## 1L-Bi₂Se₃ on a TaC(100) electrode
r2SCAN+rVV10 results
remark: the sheet didn't stay whole
unrelaxed W_sep: 0.777 J m-2
height of the monolayer above the substrate surface: 2.861 Å
work function Φ of the contact: 3.632 eV
vacuum level shift on adding the 2D layer: 0.896 eV

## monolayer α-In2Se3 (tetrahedral In down) on Sb(01-12)
r2SCAN+rVV10 results
unrelaxed W_sep: 0.278 J m-2
height of the monolayer above the substrate surface: 3.441 Å
work function Φ of the contact: 4.254 eV
vacuum level shift on adding the 2D layer: 1.445 eV